Simulation summary

Formula & Symmetry & Method & Result \\
\hline
YFeSi$_{3}$ & I4mm & r2SCAN meta-GGA & formation energy per atom -0.48 eV per atom \\
SnV$_{4}$O$_{12}$ & C2 & r2SCAN meta-GGA & shear elastic modulus 23.1 GPa; Young's modulus 59.2 GPa; Poisson coefficient 0.28; density 3.41 g cm⁻³; modulus of hydrostatic compression 44.2 GPa; universal anisotropic index 0.99 \\
Mg$_{15}$RuS$_{16}$ & Im-3m & r2SCAN+rVV10 & total magnetic moment per atom 0.00 Bohr magnetons per atom \\
PtNi$_{2}$CuRu$_{4}$ & P4mm & DFT (PBEsol) & electronic density of states near the Fermi level (within about 0.4 eV) 1.293 states/eV per atom \\
tetragonal InGaSb$_{2}$ (100) [zincblende (110)]/cubic BaF$_{2}$ (110) & - & r2SCAN+rVV10 & ideal work of separation 0.499 J/m2; shortest interatomic distance across the interface 1.95 Å; potential step due to the interface dipole 2.59 eV \\
Nb$_{3}$O$_{8}$ & Pmma & r2SCAN meta-GGA & net magnetization 0.079 T; spin polarisation at the Fermi level -92 % \\
Gd$_{2}$Au & Pnma & r2SCAN meta-GGA & d(log moment)/d(log volume) 0.08; modulus of hydrostatic compression 59.9 GPa \\
SrPb$_{3}$Se$_{4}$ & I4/mmm & r2SCAN+rVV10 shifted to the HSE06 gap & refractive index extrapolated to infinite wavelength 3.53; ion-clamped dielectric constant 12.4; RI at 589 nm 4.67; birefringence Δn at long wavelengths 0.209; refractive-index anisotropy at 589 nm 0.673; energy at which direct absorption first reaches 1 per micrometre 1.29 eV \\
Mg2Cr3O8 & P63mc & r2SCAN+U & dE_g/dP 2.7 meV/GPa; theoretical band gap volume deformation potential -0.40 eV; theoretical rate of change of the minimum vertical gap with the natural logarithm of volume -0.55 eV; d(log moment)/d(log volume) 0.51; modulus of hydrostatic compression 149 GPa \\
Mg$_{16}$AgZn$_{12}$ & Cm & r2SCAN meta-GGA & ρλ along the worst axis 20.4 ×10⁻¹⁶ Ω m² \\
Ca$_{2}$CuGa$_{3}$ & Pmm2 & r2SCAN meta-GGA & unscreened Drude plasma frequency ħω_p 5.52 eV; lowest principal unscreened plasma frequency 4.11 eV; lowest plasmon frequency 12.75 eV; plasmonic FOM (−Re ε/Im ε) at 633 nm 0.27; solar absorptivity of the opaque material 35 %; visible light transmission (VLT) through a 10 nm film 32 % \\
SrDyAgSe3 & P21/m & r2SCAN+rVV10 & formation energy per atom -1.77 eV per atom \\
MgTi2S4 & C2/m & r2SCAN meta-GGA & average spin moment m$_{s}$ per Ti site including the moments it induces 0.99 μB \\
InAsSe$_{3}$S & P1 & r2SCAN+rVV10 & V$_{zz}$(In) 6.59 ×10²¹ V/m²; asymmetry parameter of the electric field gradient at In 0.23; magnitude of e²qQ/h at the In site 123 MHz; In NQR frequency ν$_{NQR}$ (highest line) 20.4 MHz; V$_{zz}$(As) -1.13 ×10²¹ V/m²; asymmetry parameter of the electric field gradient at As 0.99 \\
film of cubic InAs (110) on monoclinic As$_{2}$Se$_{3}$ (010) & - & r2SCAN+rVV10 with HSE06 band edges & valence band lineup (InAs measured from As$_{2}$Se$_{3}$) 0.86 eV; conduction band lineup (InAs measured from As$_{2}$Se$_{3}$) -0.81 eV \\
Sc2Co3Ru & P63/mmc & r2SCAN + SOC & spin magnetization μ₀M 0.56 T \\